Computed values

Formula  Symmetry  Method  Result
Er (0001) (P63/mmc) grown on Ti3AlC (100) (Pm-3m)  -  r2SCAN+rVV10  work of separation 3.05 J/m²; shortest distance across 2.35 Å; contact potential -0.89 eV
trigonal Y2RhPt3In2  P3m1  DFT (r2SCAN)  resistivity times mean free path along worst axis 21.6 ×10⁻¹⁶ Ω m²